compound	symmetry	theory	result
Y6Au2Al	Immm	r²SCAN	Y 4d orbital occupancy per atom 2.0; normalized first moment of the occupied Y 4d projected density of states about EF -1.53 eV; Au 5d orbital occupancy per atom 9.5; normalized first moment of the occupied Au 5d projected density of states about EF -5.37 eV; Al 3p orbital occupancy per atom 2.6; normalized first moment of the occupied Al 3p projected density of states about EF -1.72 eV
TlICl	I4/mmm	r2SCAN+rVV10	Tl 6s orbital occupancy per atom 1.9; thallium 6s band centre (filled states only, valence band top at zero) -3.48 eV; Tl 6p orbital occupancy per atom 0.8; I 5p orbital occupancy per atom 4.9; iodine 5p band centre (filled states only, valence band top at zero) -1.84 eV; Cl 3p orbital occupancy per atom 5.4
AgAuGa	P-6m2	r²SCAN	Ag 4d orbital occupancy per atom 9.8; normalized first moment of the occupied Ag 4d projected density of states about EF -5.05 eV; Au 5d orbital occupancy per atom 9.6; normalized first moment of the occupied Au 5d projected density of states about EF -5.15 eV; Ga 4s orbital occupancy per atom 1.4; normalized first moment of the occupied Ga 4s projected density of states about EF -6.61 eV
Zr6CuIn2	P-62m	r²SCAN	In 5p orbital occupancy per atom 2.5; normalized first moment of the occupied In 5p projected density of states about EF -1.98 eV
SnH3SBr3	Pmc21	r2SCAN+rVV10	Br 4p orbital occupancy per atom 5.4; bromine 4p band centre (filled states only, valence band top at zero) -3.36 eV
Sc6PdAs2S3	C2/m	r²SCAN	As 4p orbital occupancy per atom 4.1; normalized first moment of the occupied As 4p projected density of states about EF -3.31 eV; S 3p orbital occupancy per atom 4.8; normalized first moment of the occupied S 3p projected density of states about EF -5.30 eV
SrV3O7	Pnma	r2SCAN+U	V 3d orbital occupancy per atom 3.0; vanadium 3d band centre (filled states only, valence band top at zero) -3.53 eV; O 2p orbital occupancy per atom 4.9; oxygen 2p band centre (filled states only, valence band top at zero) -4.01 eV
Y2Cr4Ga3N3	C2/c	r²SCAN	Y 4d orbital occupancy per atom 1.9; yttrium 4d band centre (filled states only, valence band top at zero) -3.08 eV; Cr 3d orbital occupancy per atom 4.7; chromium 3d band centre (filled states only, valence band top at zero) -2.28 eV; Ga 4s orbital occupancy per atom 1.0; gallium 4s band centre (filled states only, valence band top at zero) -7.07 eV
Y2PtB10	Pbam	r²SCAN	Y 4d orbital occupancy per atom 1.7; normalized first moment of the occupied Y 4d projected density of states about EF -4.24 eV; Pt 5d orbital occupancy per atom 8.5; normalized first moment of the occupied Pt 5d projected density of states about EF -5.16 eV; B 2p orbital occupancy per atom 2.5; normalized first moment of the occupied B 2p projected density of states about EF -5.59 eV
BaRu2BP	I4mm	r²SCAN	P 3p orbital occupancy per atom 3.6; normalized first moment of the occupied P 3p projected density of states about EF -4.41 eV
LaZnGa4	P6/mmm	r²SCAN	Ga 4s orbital occupancy per atom 1.1; normalized first moment of the occupied Ga 4s projected density of states about EF -6.29 eV; Ga 4p orbital occupancy per atom 2.2; normalized first moment of the occupied Ga 4p projected density of states about EF -3.41 eV
Zr4CoPdAs2	Pm	r²SCAN	As 4s orbital occupancy per atom 1.5; normalized first moment of the occupied As 4s projected density of states about EF -11.99 eV; As 4p orbital occupancy per atom 3.8; normalized first moment of the occupied As 4p projected density of states about EF -4.06 eV